DFT results

r2SCAN meta-GGA gives orthorhombic Mg2(BO3)F [Pnma] an electronic permittivity of 2.53, a lowest optical vibration at Γ of 100 cm⁻¹ and a highest vibration at Γ, with the longitudinal shift of 1466 cm⁻¹.
PBEsol+U predicts that orthorhombic V2SiO5 [Fddd] has an electronic permittivity of 4.64, an ionic permittivity of 5.06, a refractive index of 2.15, a birefringence of 0.113, a reflectance below the gap of 0.134 and an electronic polarisability of 11.7 Å³ per formula unit.
r2SCAN meta-GGA predicts that cubic SrZr3O4F6 [Fm-3m] has an electronic permittivity of 3.45, an ionic permittivity of 13.3, a refractive index of 1.86, a birefringence of 0.000, a reflectance below the gap of 0.090 and an electronic polarisability of 17.5 Å³ per formula unit.
HSE06 hybrid DFT predicts that SrMnPF [P4/nmm] has an electronic permittivity of 5.93, a refractive index of 2.44, a birefringence of 0.596, a reflectance below the gap of 0.175 and an electronic polarisability of 10.9 Å³ per formula unit.